Cs2NaFe(CN)6 (No. 14) by r2SCAN => E above hull 95 meV atom⁻¹, cohesive energy of the solid 5.29 eV atom⁻¹, ρ 2.64 g/cm³
CaAu2GeS4 (No. 23) by r2SCAN+rVV10 => E above hull 59 meV atom⁻¹, cohesive energy of the solid 4.02 eV atom⁻¹, ρ 5.72 g/cm³, heat of formation with spin-orbit effects included -0.732 eV atom⁻¹
K2BaOsO5 (No. 71) by r2SCAN => E above hull 0.0 meV atom⁻¹, cohesive energy of the solid 4.79 eV atom⁻¹, ρ 5.62 g/cm³, heat of formation with spin-orbit effects included -1.897 eV atom⁻¹
Sr2RhRuO6 (No. 148) by r2SCAN => E above hull 0.0 meV atom⁻¹, cohesive energy of the solid 5.22 eV atom⁻¹, ρ 6.50 g/cm³
C4H12Cl4N2Pt (No. 64) by r2SCAN+rVV10 => E above hull 103 meV atom⁻¹, cohesive energy of the solid 3.89 eV atom⁻¹, ρ 2.72 g/cm³, heat of formation with spin-orbit effects included -0.414 eV atom⁻¹
C12H17NO3 (No. 2) by r2SCAN+rVV10 => E above hull 190 meV atom⁻¹, cohesive energy of the solid 4.64 eV atom⁻¹, ρ 1.29 g/cm³
NaBN2H6 (P21/c) by r2SCAN => E above hull 218 meV atom⁻¹, cohesive energy of the solid 3.35 eV atom⁻¹, ρ 1.26 g/cm³
Cs5Au2OI (Immm) by r2SCAN+rVV10 => E above hull 73 meV atom⁻¹, cohesive energy of the solid 2.66 eV atom⁻¹, ρ 5.12 g/cm³, heat of formation with spin-orbit effects included -0.874 eV atom⁻¹
ZnS (P3m1) by r2SCAN => E above hull 0.0 meV atom⁻¹, cohesive energy of the solid 3.19 eV atom⁻¹, ρ 4.13 g/cm³; vs expt.: ZnS (phase not stated): density 4.079 g/cm³ (300 K); ZnS (sphalerite, F-43m): cohesive energy 3.17 eV per atom
LiTiSi2O6 pyroxene by r2SCAN+U => E above hull 0.0 meV atom⁻¹, ρ 3.21 g/cm³
Rb3Ba2NpO6 (C2/m) by r2SCAN+U => E above hull 0.0 meV atom⁻¹, ρ 5.87 g/cm³
SnAs2Se4 (R-3m) by r2SCAN+rVV10 => E above hull 80 meV atom⁻¹, cohesive energy of the solid 3.09 eV atom⁻¹, ρ 5.79 g/cm³, heat of formation with spin-orbit effects included -0.171 eV atom⁻¹
ordered Mg0.5Cd0.5Se0.5S0.5 (No. 156) by r2SCAN+rVV10 => E above hull 79 meV atom⁻¹, cohesive energy of the solid 3.37 eV atom⁻¹, ρ 4.04 g/cm³
CsUPuO6 (Imma) by r2SCAN+U => E above hull 52 meV atom⁻¹, ρ 6.79 g/cm³
C11H8Br2 (No. 4) by r2SCAN+rVV10 => E above hull 268 meV atom⁻¹, cohesive energy of the solid 4.94 eV atom⁻¹, ρ 2.00 g/cm³
Cs2RbMnO4 (No. 44) by r2SCAN+U => E above hull 38 meV atom⁻¹, ρ 4.29 g/cm³